{"formula": "rutile titania", "case": "migration of the phosphorus interstitial, +5 charge state", "xc": "r²SCAN", "remark": "In r2SCAN a form with the displaced host atom further from the guest, or the host further rearranged, lies up to 0.5 eV below the lowest compact form", "migration energy along [0 0 1] [eV]": 0.68, "upper bound on the 3D migration barrier [eV]": 2.23}
{"formula": "rutile stannic oxide", "case": "migration of the phosphorus interstitial, +3 charge state", "xc": "r²SCAN", "remark": "At the lowest form or the saddle a carrier is only weakly bound, and spreads over much of the supercell", "migration energy along [0 0 1] [eV]": 1.76, "upper bound on the 3D migration barrier [eV]": 2.18}